Simulation summary

TiSi (titanium silicide) (Cmmm) was studied in r2SCAN meta-GGA, where its unit cell volume (Z = 2) equals 57.62 Å³.

Within LC-ωPBE, BaSrBiTaO6 (Cm) is found to have a unit cell volume (Z = 2) of 303.2 Å³ and a volume per atom of 15.16 Å³.